DFT results

Task: estimate the PBEsol result for AlB2N2P in P3m1.
Answer: unit-cell volume 56.33 Å³, number of atoms in the cell 6 and volume per atom 9.388 Å³

Q: What does r2SCAN+U give for Cs2KV2F7 in I4/mmm?
A: The unit-cell volume (Z = 2) is 408.2 Å³.

Q: What does PBEsol give for HfAuCuZn in F-43m?
A: The unit-cell volume (Z = 4) is 251.2 Å³.

Task: estimate the r²SCAN result for K3Pt5Au in Imma.
Answer: unit-cell volume (36 atoms) 713.9 Å³ and volume per atom 19.83 Å³